DFT results

Task: estimate the HSE06 + SOC result for the InGaN (In content 12.5%)/InAlN (In content 25%) interface, (10−10) orientation, at the in-plane lattice constant of GaN.
Answer: calculated energy gap of the first layer 2.77 eV and calculated energy gap of the second layer 3.60 eV

Q: What does HSE06 + SOC give for the Hg0.125Zn0.875S0.5Te0.5/ZnSTe (Te content 31.25%) interface, (001) orientation, at the in-plane lattice constant of ZnSe?
A: The calculated energy gap of the first layer is 1.703 eV.